- Ba2ThCu2S5 in C2/m, neutral V_S (site 3 of 3), 30 atoms/cell: r2SCAN maximum displacement of a host atom from its unrelaxed position 0.616 Å
- MgHf4N5 in I4/m, neutral N interstitial, 30-atom cell: r2SCAN maximum displacement of a host atom from its unrelaxed position 0.761 Å
- scheelite-type KReO4, neutral O_i, 24 atoms/cell: r2SCAN maximum displacement of a host atom from its unrelaxed position 0.675 Å
- Y4SnBi2 in I-42d, neutral C_i, 28 atoms/cell: r2SCAN maximum displacement of a host atom from its unrelaxed position 0.629 Å
- Ba2EuNbO6 in I4/m, neutral V_O (6-fold site), 30 atoms/cell: PBEsol maximum displacement of a host atom from its unrelaxed position 0.420 Å